Simulation summary

compound	symmetry	method	result
β-yttrium(III) fluoride	-	r2SCANh	unit cell volume (16 atoms) 190.6 Å³
SrPbNb2O6	P4/mmm	DFT (PBEsol)	unit cell volume 130.8 Å³; number of atoms in the cell 10; volume per atom 13.08 Å³
Sc$_2$As	P4/nmm, #129	MS-B86bl	unit cell volume 121.5 Å³; number of formula units Z 2
ScBr$_2$F	Immm, #71	r2SCAN+rVV10	unit cell volume (8 atoms) 196.3 Å³